First-principles data

IrAsS [No. 31] (elements: metals) was studied in r2SCAN, where its lowest E_f (antisite pair) equals 4.98 eV.

ZrNi2Si2 [No. 139] was studied in r2SCAN, where its lowest E_f (antisite pair) equals 2.13 eV.

Within r2SCAN, half-Heusler ZrNiSn [No. 216] (remark: another defect is cheaper) is found to have a lowest E_f (antisite pair) of 5.26 eV.

Within r2SCAN+rVV10, RbAu4Sb12 [No. 204] is found to have a lowest E_f (antisite pair) of 0.86 eV.

Within r2SCAN, ErPdAs [No. 216] (elements: metals) (remark: another defect is cheaper) is found to have a lowest E_f (antisite pair) of 4.81 eV.

SrCd2As2 [No. 164] (elements: metals) was studied in r2SCAN, where its lowest E_f (antisite pair) equals 2.49 eV.

SnAs2 [Pa-3] was studied in r2SCAN+rVV10, where its lowest E_f (antisite pair) equals 1.11 eV.

Ba3AlN3 [No. 176] (elements: metals) was studied in r2SCAN, where its lowest E_f (antisite pair) equals 3.28 eV.